Simulation summary

[DFT (r2SCAN)] NiV2S5 (Cmcm): site-averaged V spin moment m_s in atom-centred spheres = 0.22 Bohr magnetons